{"formula": "ScTl3", "sg": "Pm-3m", "xc": "r²SCAN", "unit cell volume [Å³]": 99.60, "number of formula units Z": 1}
{"formula": "α-molybdenum diboride", "sg": "P6/mmm", "xc": "GGA-PBEsol", "volume of the conventional unit cell [Å³]": 25.88, "number of formula units Z": 1}
{"formula": "Sc₃Hf₆Ti₃AsTe₂₃", "sg": "P31m", "xc": "revTPSS", "unit cell volume (36 atoms) [Å³]": 1032}
{"formula": "Zr2PtS3Se3", "sg": "P3m1", "xc": "optB88-vdW", "unit-cell volume [Å³]": 210.5, "number of atoms in the cell": 9, "volume per atom [Å³]": 23.39}
{"formula": "Ga₃AlPAs₃", "sg": "Pmm2", "xc": "r²SCAN", "volume of the unit cell [Å³]": 177.2, "number of atoms in the cell": 8}
{"formula": "SnTiCl₆", "sg": "Fm3̄m", "xc": "rSCAN", "volume of the conventional unit cell (Z = 4) [Å³]": 1080}
{"formula": "vanadium pentoxide (V₂O₅)", "sg": "I4/mmm", "xc": "MACE-MPA-0 (machine-learned potential)", "volume of the conventional unit cell [Å³]": 224.7, "number of formula units Z": 2, "volume per atom [Å³]": 16.05}
{"formula": "AgI", "sg": "C2/c", "xc": "HSE06+D3", "volume of the unit cell (Z = 20) [Å³]": 1202}
{"formula": "alpha-tin tungstate", "xc": "r2SCAN+U", "unit-cell volume (24 atoms) [Å³]": 330.2}
{"formula": "Hf₂BN", "sg": "R3m", "xc": "r²SCAN", "volume of the unit cell (hexagonal axes, 24 atoms) [Å³]": 297.4}
{"formula": "Ga₂Al₂N₃P", "sg": "Pm", "xc": "LDA", "volume of the unit cell (Z = 1) [Å³]": 101.4}
{"formula": "Sc₃P₂Se", "sg": "I4/mmm", "xc": "r²SCAN", "volume of the conventional unit cell [Å³]": 231.0, "number of atoms in the cell": 12}